Calculated properties

Ga$_3$V [I4/mmm, #139] was studied in DFT-r2SCAN, where its states at the Fermi level equals 0.19 per eV per atom. Rh$_6$FeMn [P4/mmm, #123] was studied in DFT-r2SCAN, where its states at the Fermi level equals 0.88 per eV per atom. RuPuB$_4$ [Pbam, #55] was studied in DFT-r2SCAN, where its states at the Fermi level equals 0.35 per eV per atom. RuCuSr$_2$O$_6$ [I4/m, #87] was studied in r²SCAN+U, where its states at the Fermi level equals 0.47 per eV per atom. Within DFT-r2SCAN, OsLu$_2$Ba$_3$O$_9$ [P$\bar{3}$m1, #164] is found to have a states at the Fermi level of 0.40 per eV per atom. Within DFT-r2SCAN, SrAl2 [P4/nmm] is found to have a states at the Fermi level of 0.19 per eV per atom. Ru$_2$La$_2$Ge$_2$C [C2/m, #12] was studied in DFT-r2SCAN, where its states at the Fermi level equals 0.53 per eV per atom. Bi$_4$GaBa$_2$ [I4/mmm, #139] was studied in r²SCAN+rVV10, where its states at the Fermi level equals 0.43 per eV per atom. Within DFT-r2SCAN, In$_2$Mg$_3$Sc$_3$ [Pm, #6] is found to have a states at the Fermi level of 0.61 per eV per atom. In$_4$Pd$_2$MgBa [Amm2, #38] was studied in DFT-r2SCAN, where its states at the Fermi level equals 0.30 per eV per atom. Al$_3$Ta$_2$ [Fdd2, #43] was studied in DFT-r2SCAN, where its states at the Fermi level equals 0.52 per eV per atom. Within DFT-r2SCAN, NiSc$_2$As [Amm2, #38] is found to have a states at the Fermi level of 0.44 per eV per atom. Zn$_2$Ag$_4$Sr$_3$ [C2/m, #12] was studied in DFT-r2SCAN, where its states at the Fermi level equals 0.51 per eV per atom. Within DFT-r2SCAN, Al$_2$Ga$_9$Sr$_3$ [Immm, #71] is found to have a states at the Fermi level of 0.35 per eV per atom. Within DFT-r2SCAN, Rh$_5$Y$_2$SiB$_2$ [P4/mbm, #127] is found to have a states at the Fermi level of 0.19 per eV per atom. SrPd2Au10 [Fmmm] was studied in DFT-r2SCAN, where its states at the Fermi level equals 0.29 per eV per atom. Within DFT-r2SCAN, CuPdLa$_6$ [I4/mmm, #139] is found to have a states at the Fermi level of 1.04 per eV per atom. Within DFT-r2SCAN, PtIr$_2$Cr [P4/mmm, #123] is found to have a states at the Fermi level of 0.75 per eV per atom. Within DFT-r2SCAN, Cu$_2$BaAs$_2$ [P4/mmm, #123] is found to have a states at the Fermi level of 0.38 per eV per atom. Within r²SCAN+U+rVV10, Cu$_2$BaTlCl$_6$ [C2/c, #15] is found to have a states at the Fermi level of 0.11 per eV per atom. Within DFT-r2SCAN, IrGdGe$_2$ [Immm, #71] is found to have a states at the Fermi level of 0.30 per eV per atom. Sn$_3$Rh$_4$La$_2$Ge [P$\bar{4}$m2, #115] was studied in DFT-r2SCAN, where its states at the Fermi level equals 0.60 per eV per atom. Within DFT-r2SCAN, AlNi$_7$ [Fm$\bar{3}$m, #225] is found to have a states at the Fermi level of 1.03 per eV per atom. InPdMg$_6$ [P4/mmm, #123] was studied in DFT-r2SCAN, where its states at the Fermi level equals 0.30 per eV per atom. Within r²SCAN+rVV10, La$_4$GeSe$_3$ [I4/mmm, #139] is found to have a states at the Fermi level of 0.39 per eV per atom. Within DFT-r2SCAN, Ni$_2$NbMg [P4/mmm, #123] is found to have a states at the Fermi level of 0.60 per eV per atom. Ga$_2$AgPdSr [P4/nmm, #129] was studied in DFT-r2SCAN, where its states at the Fermi level equals 0.49 per eV per atom. La4RuN [C2/m] was studied in r²SCAN+rVV10, where its states at the Fermi level equals 0.67 per eV per atom. Within DFT-r2SCAN, Sc3Hf2Zn3 [Immm] is found to have a states at the Fermi level of 0.61 per eV per atom. Rh$_3$CrS$_4$ [P$\bar{4}$3m, #215] was studied in DFT-r2SCAN, where its states at the Fermi level equals 0.58 per eV per atom. CoVTi$_2$ [Fm$\bar{3}$m, #225] was studied in DFT-r2SCAN, where its states at the Fermi level equals 0.79 per eV per atom. Ru$_2$ScSi [P4/mmm, #123] was studied in DFT-r2SCAN, where its states at the Fermi level equals 0.44 per eV per atom.